| Formula | Functional | Binding of NF3 [kJ/mol] | Binding of CHF3 [kJ/mol] | Density [g/cm³] | Largest sphere that passes [Å] |
|---|---|---|---|---|---|
| Mg2(acetylenedicarboxylate)(terephthalate)(dabco) | r2SCAN-D4 | 20.5 | 38.3 | 0.735 | 5.7 |